First-principles data

compound, symmetry, system, functional, remark, highest power factor normalised by the relaxation time at 300 K [×10¹⁰ W/(m K² s)], highest power factor normalised by the relaxation time at 600 K [×10¹⁰ W/(m K² s)], highest power factor normalised by the relaxation time at 900 K [×10¹⁰ W/(m K² s)]
CdSiAsP, Cc, p-type transport, HSE06+SOC, -, 21, 47, 63
Sr2ScInS5, Cmc21, electrons in the conduction band, HSE06+SOC, -, 4.7, 14, 23
KNO2 (potassium nitrite), Cm, p-type transport, r2SCAN+SOC, -, 14, 22, 22
Cu2ZrTeSe2, C2/m, p-type transport, r2SCAN+SOC, "The undoped crystal's own electrons and holes change the coefficient by 10 μV/K or more up to 10¹⁸ per cm³ at 300 K, up to 10¹⁹ at 600 K and up to 10²⁰ at 900 K, and the second set's often at heavier doping and lower temperature too. Those values hang on the gap, and on giving electrons and holes the same relaxation time. r2SCAN usually makes a gap too narrow. HSE06 gives these bands a gap of 0.57 eV", 5.9, 11, 14